Within r²SCAN, a randomly mixed alloy of Nb₁.₅Ti₀.₅GaC (P6₃/mmc) is found to have a ΔH_f of -0.68 eV atom⁻¹. Ga₆BAs₇ (R3m) was studied in N12, where its average volume per atom equals 21.2 A^3/atom. HfNi₂As (P6₃/mmc) was studied in r²SCAN, where its magnitude of the Ni quadrupole coupling constant equals 13.2 MHz, its highest Ni NQR frequency equals 6.58 MHz, its V_zz(As) equals -1.48 ×10²¹ V/m², its electric field gradient asymmetry η at the arsenic nucleus equals 0.00, its magnitude of the As quadrupole coupling constant equals 11.1 MHz and its highest As NQR frequency equals 5.57 MHz. Within r2SCAN+SOC, Pt₂MnGa (I4/mmm) is found to have a spin part of the magnetisation of 0.87 T. The (001) surface of Cu(IO3)2 (P21/m) (ending in 2 O over I, from the bulk band edges) was studied in HSE, where its CBM depth below vacuum equals 3.83 eV. Within strained cells' stresses (r2SCAN+rVV10), InGeTe₃ (P3̄1m) is found to have a longitudinal modulus used as AMSET input of 46 GPa. Within HSE, Ag₂MnAuCl₈ (P1̄) is found to have a calculated electronic band gap of 1.10 eV. Within r²SCAN, CsAg₂F₆ (R3̄) is found to have a nearest-neighbour Ag–F distance of 1.94 Å and a nearest-neighbour Cs–F distance of 3.12 Å. In₃VO₇ (R3m) (-2% biaxial strain in the (0001) plane) was studied in HSE, where its calculated lowest direct band-gap energy E_dir equals 4.396 eV, its strain energy E_s equals 3.634 meV/atom and its average in-plane stress (tensile positive) equals -1.724 GPa. Within r²SCAN, Sr₂OsO₅(OH) (P1) is found to have a m_e* of 3.20 m_e. Within r²SCAN, Sn₂HfZrS₆ (Pmc2₁) is found to have a ΔH_f of -1.30 eV atom⁻¹. LaYS3 (Pnma) was studied in r2SCAN shifted to the HSE06 gap, where its refractive index for 589 nm light polarised parallel to the a-axis equals 2.79, its RI at 589 nm (along b) equals 2.80 and its refractive index n_c at 589 nm equals 2.84. Within r2SCAN+U, LiNbO3-type PbNiO₃ is found to have a calculated electronic band gap of 0.34 eV. Y2Pd3ZnGe4 (P-4m2) was studied in r²SCAN, where its bulk modulus B equals 115 GPa. Within r²SCAN, Ag₂CuAsO₄ (P1) is found to have an avg. Bader vol. (Ag) of 18.5 Å3, an avg. Bader vol. (Cu) of 11.3 Å3, an avg. Bader vol. (As) of 7.6 Å3 and an avg. Bader vol. (O) of 13.0 Å3. Within r²SCAN, WCr2 (P63/mmc) is found to have a ΔH_f of 0.28 eV atom⁻¹. Rh-site Sn (SnRh) in L12 TaRh₃ (1 in 24) was studied in PET-OMat-S (machine-learned potential), where its ΔE_sub equals 0.59 eV. C8H15NO2 (P-1) was studied in r2SCAN+rVV10, where its elastic stiffness constant C45 equals 1.5 GPa, its elastic stiffness constant C46 equals -1.0 GPa and its elastic stiffness constant C56 equals 1.5 GPa. Within r2SCAN+rVV10, TaN(110)/monolayer α-In₂Se₃ (tetrahedral In down) (remark: the sheet didn't stay whole) is found to have an unrelaxed work of adhesion of 4.43 J/m^2, a monolayer–substrate separation of 2.07 Å, a contact work function of 4.31 eV and a vacuum level shift on adding the 2D layer of 1.14 eV. CuCrTeO₆ (P4₂nm) (at 600 K) was studied in r²SCAN, where its median MFP of heat-carrying phonons equals 16 nm, its median speed of heat-carrying phonons equals 3.8 km s⁻¹ and its median phonon scattering time for heat-carrying modes equals 3.8 ps. Within r²SCAN, TlSmF₄ (Pnma) (remark: 4f moments left out) is found to have a net magnetic moment μ of 0.00 μ_B/atom. Within r²SCAN, Cr₃WTi₂C₆ (C2/m) (-4.5% uniaxial strain along [010]) is found to have a net magnetic moment μ of 0.49 μ_B/atom. Hf2CoSi2 (P4/mbm) was studied in r2SCAN+SOC, where its orbital moment per Co atom (M ∥ c) equals 0.046 μB and its orbital moment μ_L of Co for spins parallel to the a axis equals 0.064 μB. Within r2SCAN+rVV10, Cs₈Br₃Cl₄F (C2/m) is found to have an energy above the convex hull of 71 meV/atom, an atomisation energy per atom of 3.29 eV atom⁻¹ and a volumetric mass density of 3.64 g/cm3. Within r2SCAN+SOC, LaMoN₃ (R3c) (remark: The undoped crystal's own electrons and holes change the coefficient by 10 μV/K or more up to 10¹⁸ per cm³ at 900 K, and the second set's often at heavier doping and lower temperature too. Those values hang on the gap, and on giving electrons and holes the same relaxation time. r2SCAN usually makes a gap too narrow. HSE06 gives these bands a gap of 1.91 eV) is found to have a thermoelectric power of the undoped crystal parallel to the a axis at 900 K of -166 uV/K and an undoped thermopower at 900 K with ∇T along c of -176 uV/K. Within r²SCAN, Co3Ni7 (Amm2) is found to have a bulk modulus B of 218 GPa. CrPt₆Zn (P4/mmm) was studied in r²SCAN, where its bulk resistivity times mean free path along the axis where the product is largest equals 14.6 ×10⁻¹⁶ Ω m². Within r2SCAN shifted to the HSE06 gap, NaP (P212121) is found to have a calculated absorption edge offset above E_g of 0.05 eV, a photon energy at which the direct absorption coefficient reaches 10 μm⁻¹ of 2.27 eV, an α_direct at λ = 589 nm of 5.2 per μm and a limiting efficiency of a 0.5-micrometre-thick solar cell based on the direct absorption spectrum of 28.6 %. Within r²SCAN, IrRe₃ (Pm3̄m) is found to have a volumetric mass density of 21.44 g/cm3, a nearest-neighbor distance averaged over all atoms of 2.739 Å, a unit-cell edge length a of 3.874 Å and an average distance from the Re site to its 12 nearest neighbors of 2.739 Å. Within r²SCAN, Y7HfSi8O28 (P1) (remark: the magnetic order is undecided) is found to have a largest local moment of 0.29 μB and a magnetization of 0.02 T. KSrInCl₆ (P3̄1c) was studied in HSE, where its calculated E_g (direct) equals 5.30 eV and its calculated E_g (with SOC) equals 5.30 eV. Within r²SCAN, YSbO₄ (I4₁/a) is found to have a V_zz(O) of 11.5 ×10²¹ V/m², an electric field gradient asymmetry η at the oxygen nucleus of 0.04, a magnitude of the O quadrupole coupling constant of 7.12 MHz and a highest O NQR frequency of 2.14 MHz.